{"formula": "cubic CaMn4P12", "sg": "Im-3", "xc": "r²SCAN", "plasma frequency [eV]": 1.84, "root-mean-square Fermi velocity [×10⁵ m/s]": 2.63, "product of resistivity and mean free path [×10⁻¹⁶ Ω m²]": 41.2, "degree of spin polarization of the current [%]": -67}